Computed values

Calculations on Y8ZnAl2 (No. 12) with DFT-HSE06 yield a calculated bandgap energy of 0.00 eV.

Calculations on GaAl4N2As3 (No. 119) (lattice fixed to that of GaAl4N2P3) with DFT-r2SCAN yield a calculated bandgap energy of 0.00 eV.

Calculations on NbPdAl (No. 194) (lattice fixed to that of NbPdGa) with LDA+SOC yield a calculated bandgap energy of 0.00 eV.

Calculations on Rb2MgZnP2 (No. 72) with r2SCAN+rVV10 yield a calculated bandgap energy of 1.38 eV.

With DFT-r2SCAN, we obtain for RbZnP (No. 194) a calculated bandgap energy of 1.10 eV.

With DFT-HSE06, we obtain for Li4MnSc3S8 (No. 166) a calculated bandgap energy of 0.00 eV.

Calculations on RbYIn2F6 (No. 146) with DFT-PBEsol yield a calculated bandgap energy of 3.36 eV.

With DFT-HSE06, we obtain for Sc2O2Te (No. 139) a calculated bandgap energy of 0.55 eV.